Sn4CuNi3La2 in P-4m2, no. 115 was studied in r²SCAN, where its field gradient Vzz (La) equals 4.19 ×10²¹ V/m², its field gradient's asymmetry (La) equals 0.36, its quadrupole coupling size (La) equals 20.9 MHz, its highest NQR line (La) equals 4.41 MHz, its field gradient Vzz (Cu) equals -0.55 ×10²¹ V/m² and its field gradient's asymmetry (Cu) equals 0.00.
Within r²SCAN, PtRb2F6 in P-3m1, no. 164 is found to have a field gradient Vzz (Rb) of 0.26 ×10²¹ V/m², a field gradient's asymmetry (Rb) of 0.00, a quadrupole coupling size (Rb) of 0.838 MHz, a highest NQR line (Rb) of 0.419 MHz, a field gradient Vzz (F) of 21.4 ×10²¹ V/m² and a field gradient's asymmetry (F) of 0.05.
TaSr3P3O in Pnma, no. 62 was studied in r²SCAN+rVV10, where its field gradient Vzz (Ta) equals -14.1 ×10²¹ V/m², its field gradient's asymmetry (Ta) equals 0.41, its quadrupole coupling size (Ta) equals 1083 MHz, its highest NQR line (Ta) equals 228 MHz, its field gradient Vzz (O) equals -0.43 ×10²¹ V/m² and its field gradient's asymmetry (O) equals 0.07.
Au14GeSb in Amm2, no. 38 was studied in r²SCAN, where its field gradient Vzz (Ge) equals -0.66 ×10²¹ V/m², its quadrupole coupling size (Ge) equals 3.14 MHz, its highest NQR line (Ge) equals 0.523 MHz, its field gradient Vzz (Sb) equals -7.57 ×10²¹ V/m² and its field gradient's asymmetry (Sb) equals 0.37.